rhombohedral Ca$_{2}$Pt$_{3}$As [R-3m] was studied in DFT-r2SCAN, where its density of electronic states at ε$_{F}$ equals 0.36 per eV per atom.
monoclinic Na$_{2}$HfTe$_{3}$ [C2/m] was studied in r²SCAN shifted to the HSE06 gap+SOC, where its static refractive index n(0) equals 2.89, its ε$_{∞}$ equals 8.37, its index of refraction at 589 nm equals 3.66, its Δn(λ → ∞) equals 0.275, its birefringence at 589 nm equals 0.938 and its direct absorption onset at α = 1 μm⁻¹ equals 1.67 eV.
Ca5Pu3N8 [R-3m] was studied in DFT-r2SCAN, where its magnetic moment on the plutonium atom equals 3.35 μ_B.
Within HSE06+SOC, hole transport in orthorhombic Al$_{3}$O$_{3}$N [Pnma] is found to have a (S²σ/τ)_max at T = 300 K of 12 ×10¹⁰ W/(m K² s), a (S²σ/τ)_max at T = 600 K of 31 ×10¹⁰ W/(m K² s) and a (S²σ/τ)_max at T = 900 K of 46 ×10¹⁰ W/(m K² s).
Within DFT-r2SCAN, tetragonal Sr$_{5}$MgIn$_{4}$ [P4/mmm] is found to have a perceptual lightness L* of 82, a colour parameter a* of 0.00, a b* (CIELAB color) of 1 and a CIELAB chroma C* of 1.
Within PET-OMat-S (machine-learned potential), a neutral W vacancy (site 1 of 2) in TiTaW2Co12 [Amm2] (32-atom cell, from the pure elements) is found to have a formation energy E$_{f}$ of 3.27 eV.
A (10-10) slab of NiAs-type PtBi [P6$_{3}$/mmc] (terminated by Bi over 2 Pt) was studied in DFT-r2SCAN, where its work function φ equals 4.16 eV.
Within a dielectric-dependent hybrid+SOC, the β-Ga$_{1.75}$Al$_{0.25}$O$_{3}$/β-In$_{0.5}$Al$_{1.5}$O$_{3}$ interface, pseudomorphic on β-Al$_{0.75}$Ga$_{1.25}$O$_{3}$(001) (remark: this method failed a lab check: barrier for holes) is found to have a hole barrier from β-Ga1.75Al0.25O3 into β-In0.5Al1.5O3 of 0.215 eV.
In on Sb's site in Mg2InSbN4 [Pmn21] was studied in DFT-HSE06, where its E(+4/+3) - E$_{VBM}$ equals 0.11 eV, its E$_{CBM}$ - E(+4/+3) equals 2.14 eV, its E(+3/+2) - E$_{VBM}$ equals 0.23 eV, its E$_{CBM}$ - E(+3/+2) equals 2.01 eV, its E(+2/+1) - E$_{VBM}$ equals 0.82 eV and its E$_{CBM}$ - E(+2/+1) equals 1.42 eV.
Within r²SCAN+U, Mn2O3Br [Pnma] is found to have a bulk modulus B$_{0}$ of 95 GPa.
Y4N2Te3 [P21/c] was studied in r²SCAN+rVV10 shifted to the HSE06 gap, where its n(589 nm) at 3° from the a axis equals 2.84, its refractive index at 589 nm nearly normal to the ab plane equals 3.03 and its b-axis refractive index at 589 nm equals 3.04.
Within DFT (LDA), MoSi2-type Au$_{2}$Al (-1% isotropic strain within the (001) plane) is found to have a frequency of the lowest Γ-point optical mode (negative values denote imaginary frequencies) of 102.7 cm-1.